Within DFT-PBEsol, NiPt4Co2Ru [P2/m] is found to have a net magnetic moment μ of 0.71 μ_B/atom.
Within DFT-r2SCAN, NbLaCa2O6 [P2_1/c] is found to have a conduction-band effective mass of 1.40 m_0.
Within DFT-r2SCAN, Sn3MgBa4O12 [Im-3m] is found to have a 5p orbital population per Ba atom (occupied states) of 5.9, a barium 5p band centre (filled states only, Fermi level at zero) of -10.25 eV, a 5s orbital population per Sn atom (occupied states) of 0.6, a tin 5s band centre (filled states only, Fermi level at zero) of -6.39 eV, a 5p orbital population per Sn atom (occupied states) of 0.9 and a tin 5p band centre (filled states only, Fermi level at zero) of -3.67 eV.
Within DFT-r2SCAN, V2Al2Rb2O9 [P-1] is found to have a ΔE_hull of 31 meV atom⁻¹, an E_coh of 5.67 eV/atom and a ρ_calc of 3.11 g cm⁻³.
Within DFT-r2SCAN, the (001) surface of Mn2USi2 [I4/mmm] (outermost layer a half layer of U, subsurface Si) is found to have a surface energy σ of 1.96 J m-2.
CrPt2Se6 [C2/m] was studied in r²SCAN+rVV10, where its ρ_calc equals 7.79 g cm⁻³.
CaMgCu [Cmcm] was studied in DFT-r2SCAN, where its plasma frequency equals 5.44 eV, its rms band velocity at the Fermi level equals 7.20 ×10⁵ m/s, its bulk resistivity × electron mean free path equals 12.7 ×10⁻¹⁶ Ω m², its lowest free-carrier plasma energy equals 4.58 eV, its maximum plasma frequency equals 6.53 eV and its ρ × λ (best axis) equals 9.76 ×10⁻¹⁶ Ω m².
Within HISS, PbMn3 [Pm-3m] (remark: not the ground state) is found to have a net magnetic moment μ of 3.44 μ_B/atom.